When Ta5Ti3 in Im-3m is calculated with r2SCAN, the unit cell volume (16 atoms) is 281.3 Å³.